Simulation summary

At the PET-OMat-S (machine-learned potential) level, Hf3N4 (space group No. 166) shows a unit cell volume (hexagonal axes) of 253.5 Å³ and a number of formula units Z of 3.
At the DFT-PBE level, CaBaSn2O6 (space group No. 123) shows a volume of the conventional unit cell of 140.5 Å³ and a number of formula units Z of 1.
According to DFT-r2SCAN, Gd5Y3O12 (space group C2) has a unit-cell volume of 1235 Å³ and a number of atoms in the cell of 80.
According to DFT-r2SCAN, LaIr3B2 (space group No. 191) has a volume of the conventional unit cell of 83.34 Å³, a number of atoms in the cell of 6 and a volume per atom of 13.89 Å³.
At the PBE+D3(BJ) level, Ca6Bi3Br2Cl (space group No. 157) shows a unit cell volume (12 atoms) of 425.9 Å³ and a volume per atom of 35.49 Å³.
At the PET-OMat-S (machine-learned potential) level, CsKSn2Cl6 (space group No. 123) shows a cell volume V of 353.1 Å³ and a number of formula units Z of 1.
At the DFT-r2SCAN level, YCrNpO6 (space group P-31c) shows a unit cell volume (18 atoms) of 234.4 Å³.
At the PET-OMat-S (machine-learned potential) level, In2Ga2AsP3 (space group No. 42) shows a unit cell volume of 777.0 Å³ and a number of atoms in the cell of 32.